Simulation summary

tetragonal FeRh2Ga3 (P4/mmm, no. 123) was studied in HSE06, where its D(E) averaged from about 0.2 eV below to about 0.2 eV above E_F equals 0.173 states/eV per atom, its G_Hill equals 106.1 GPa, its isotropic Young's modulus in the Voigt–Reuss–Hill (VRH) scheme equals 272.8 GPa, its elastic stiffness coefficient c11 equals 347.9 GPa, its elastic stiffness coefficient c12 equals 142.8 GPa and its elastic stiffness coefficient c13 equals 141.3 GPa.